According to r2SCAN+rVV10, silver vanadium molybdenum sulfide (AgVMoS4) (space group Cmcm) has a conventional cell volume (56 atoms) of 1026 Å³ and a volume per atom of 18.32 Å³.